Calculated properties

Within PET-OMat-S+D3(BJ) (machine-learned potential), 2H-tungsten diselenide is found to have a unit cell volume (Z = 2) of 120.0 Å³.
IrSiV (F-43m) was studied in r2SCAN, where its unit cell volume (12 atoms) equals 186.4 Å³.
HfGeTi2O8 (P3) was studied in PBEsol+U, where its cell volume equals 296.0 Å³ and its number of formula units Z equals 1.
Within r2SCAN, Ni2TaW3 (Cmmm) is found to have a unit cell volume of 172.7 Å³ and a number of formula units Z of 2.
Within PBEsol, BaSrTi2O6 (Imm2) is found to have a unit cell volume of 245.7 Å³, a number of atoms in the cell of 20 and a volume per atom of 12.29 Å³.
Within PBEsol, NbPt6Ti (P4/mmm) is found to have a conventional cell volume (8 atoms) of 120.6 Å³ and a volume per atom of 15.08 Å³.
Within LDA, PtSi (platinum silicide) (P4/nmm) is found to have a volume of the conventional unit cell of 56.79 Å³, a number of formula units Z of 2 and a volume per atom of 14.20 Å³.
Within r2SCAN, rock-salt NdSe (Fm-3m) is found to have a volume of the conventional unit cell (8 atoms) of 217.8 Å³.
Within PBEsol, In2MgO6Ti (R3) is found to have a unit cell volume (hexagonal axes, 30 atoms) of 341.0 Å³.
NbCl4 (niobium tetrachloride) (C2/m) was studied in r²SCAN+D4, where its cell volume V (20 atoms) equals 500.8 Å³.
Mg11Mn2O13 (P-1) was studied in r²SCAN+U, where its unit-cell volume equals 249.1 Å³ and its number of atoms in the cell equals 26.
Ni5PtTi2 (Ama2) was studied in r2SCAN, where its unit cell volume (Z = 4) equals 386.6 Å³.
Within PET-OMat-S (machine-learned potential), Cd4Mg2S2Se3Te (C2) is found to have a volume of the conventional unit cell (Z = 2) of 551.2 Å³.
Within r²SCAN+U, MgNi2TeO6 (R3) is found to have a unit cell volume (hexagonal axes) of 314.7 Å³ and a number of atoms in the cell of 30.
AgCd2CuLa2P4 (Cm) was studied in r2SCAN, where its volume of the unit cell (20 atoms) equals 439.6 Å³.
Within PBE, C5GeSi4Sn2 (Pm) is found to have a unit cell volume of 166.4 Å³ and a number of formula units Z of 1.